Simulation summary

We ran r²SCAN+U on monoclinic CrWF₆ (C2/m) and found that its magnetic moment per atom is 0.0 μB/atom.

When cubic PtCd₂Zn₂ (Pn3̄m) is calculated with r2SCAN meta-GGA, the magnetic moment per atom is 0.0 μB/atom.

When triclinic MoNi₉ (P1̄) is calculated with DFT (PBE), the magnetic moment per atom is 0.0 μB/atom.

When tetragonal RaBaN₂H₂ (I4₁md) is calculated with r2SCAN meta-GGA, the magnetic moment per atom is 0.0 μB/atom.